- Nb3NiAl3Ge2 in P-62m: r²SCAN n(Nb 4d) per atom summed over filled states 4.5, band center ε_4d − E_F of occupied Nb states -2.60 eV, n(Ni 3d) per atom summed over filled states 8.9, band center ε_3d − E_F of occupied Ni states -2.85 eV, n(Al 3p) per atom summed over filled states 2.2, band center ε_3p − E_F of occupied Al states -4.46 eV
- In2Se5 in Cc, holes: HSE06 with spin–orbit coupling Seebeck coefficient (1e+18 cm⁻³ doping, 600 K) 687 uV/K, Seebeck coefficient (1e+19 cm⁻³ doping, 600 K) 489 uV/K, Seebeck coefficient (1e+20 cm⁻³ doping, 600 K) 293 uV/K, Seebeck coefficient (1e+21 cm⁻³ doping, 600 K) 109 uV/K
- Ga0.6Hf0.4O1.7 in contact with silicon: dielectric-dependent PBE0 (remark: a learned potential made the glass; this method failed its lab check) calculated insulator bandgap E_g 5.329 eV
- Nb3MoRu2 in P4/mmm: HSE12s wavenumber of the lowest-lying optical phonon at the Brillouin zone centre (negative if imaginary) 99.89 cm⁻¹